Simulation summary

formula; symmetry; method; result
Sc2MgC; R-3m; DFT (r2SCAN); "volume of the unit cell (hexagonal axes) 231.4 Å³; number of formula units Z 3; volume per atom 19.28 Å³"
GaAlP2; C2/m; GFN1-xTB (tight binding); "volume of the unit cell (16 atoms) 369.6 Å³; volume per atom 23.10 Å³"
V2WTi2; R-3m; SevenNet-l3i5 (machine-learned potential); volume of the unit cell (hexagonal axes, 15 atoms) 228.8 Å³
RbKNaF3; Imm2; DFT (PBEsol); volume of the unit cell (12 atoms) 228.2 Å³
CaWO4; I41/a; PET-OMAD-S (machine-learned potential); volume of the unit cell (Z = 4) 307.3 Å³
ZrTaSiGe; Pmn21; PET-OMat-S (machine-learned potential); "volume of the unit cell (8 atoms) 142.4 Å³; volume per atom 17.80 Å³"
SnGe2; P6/mmm; MACE-MPA-0 (machine-learned potential); "volume of the unit cell (3 atoms) 66.48 Å³; volume per atom 22.16 Å³"
PdAg3; I4/mmm; DFT (r2SCAN); "volume of the unit cell 132.7 Å³; number of atoms in the cell 8"
CaPd2Al; P63/mmc; DFT (r2SCAN); volume of the unit cell (Z = 2) 155.7 Å³
SrTc2O8; R-3; DFT (r2SCAN); "volume of the unit cell (hexagonal axes) 537.9 Å³; number of formula units Z 3; volume per atom 16.30 Å³"
ZrRuIn; Cmcm; PET-OMat-S (machine-learned potential); volume of the unit cell (Z = 4) 231.4 Å³
Ba2AsCl; R-3m; DFT (PBEsol); volume of the unit cell (hexagonal axes, Z = 3) 421.0 Å³
Pt2GaB2; P21; DFT (r2SCAN); volume of the unit cell (Z = 16) 980.8 Å³
La2YTiO6; P3m1; SevenNet-l3i5 (machine-learned potential); "volume of the unit cell 140.7 Å³; number of atoms in the cell 10"
Ni; Fm-3m; DFT (PBEsol); volume of the unit cell (4 atoms) 41.51 Å³
Ag2Mg3Zn; P63/mmc; DFT-LDA; "volume of the unit cell 209.7 Å³; number of atoms in the cell 12"
TiPt3; I4/mmm; DFT (r2SCAN); volume of the unit cell (Z = 2) 120.9 Å³
silica; I-4; DFT (r2SCAN); volume of the unit cell (Z = 8) 382.8 Å³
In3Al3Sb2As4; P3m1; SG4; volume of the unit cell (12 atoms) 329.4 Å³
ScFeSi; Pnma; hybrid DFT (HSE06); "volume of the unit cell 172.7 Å³; number of formula units Z 4"
Cd3SnSe4; I-42m; DFT-LDA; "volume of the unit cell 470.3 Å³; number of atoms in the cell 16"
TiVO4; Cmmm; PET-OMat-S (machine-learned potential); "volume of the unit cell (12 atoms) 126.1 Å³; volume per atom 10.51 Å³"
RhIr8HgAl8; P4/nmm; DFT (r2SCAN); volume of the unit cell (Z = 2) 500.0 Å³
LuSBr; Pmmn; DFT (r2SCAN); "volume of the unit cell 176.0 Å³; number of atoms in the cell 6; volume per atom 29.34 Å³"